Calculated properties

crystal; symmetry; system; theory; result
Cu2GeTeSe2; Cmc2_1; -; N12; heat of formation -0.16 eV/atom
Ag5Al7; Pm; -; DFT-r2SCAN; heat of formation 0.01 eV/atom
TaNbMoAu; F-43m; -; DFT-PBEsol; heat of formation 0.05 eV/atom
vanadium pentoxide (V2O5); C2/c; -; r²SCAN+rVV10; "shear modulus 26 GPa; Young's modulus E 62 GPa"
In6GaPAs6; Imm2; Sn substitutional on In (site 4 of 6), 1-in-12 replacement; DFT-r2SCAN; "unit-cell parameter a 4.263 angstrom; b 4.268 angstrom; c 42.41 angstrom; average distance from the dopant site to its 4 nearest neighbors 2.685 angstrom; change in cell volume per atom 1.195 %"
ZrMnCoSn; F-43m; -; PET-OMat-S (machine-learned potential); lowest zone-center optical phonon frequency (negative if imaginary) 188.2 cm^-1
ordered Hf2.5Zr0.5N2(11-2) slab; C2/m; -; r²SCAN+rVV10; surface energy σ 1.95 J/m2
V6Mn7; R-3m; -; DFT-r2SCAN; volume 12.8 A^3/atom